We ran HISS+SOC on MgRh2B2 (I4/mmm) (on the lattice of MgCo2B2) and found that its average DOS within approximately ±0.2 eV of the Fermi level is 0.128 states/eV per atom. When cubic Tl2Mg2Mo3O12 (P2_13) is calculated with r2SCAN + spin-orbit coupling, the SOC-induced valence-band spin splitting is 0.00 meV, the conduction band spin-splitting energy is 9 meV and the conduction band spin splitting parameter αc is 0.10 eV Å.